Formula  Symmetry  Functional  Result
AgAuAlGaSe₄  I4̄, no. 82  r2SCAN+rVV10  unit-cell volume 386.8 Å³; number of formula units Z 2; volume per atom 24.17 Å³
Cd₂AlGaAs₂S₂  Pm, no. 6  SevenNet-0 (machine-learned potential)  unit-cell volume (8 atoms) 196.7 Å³; volume per atom 24.59 Å³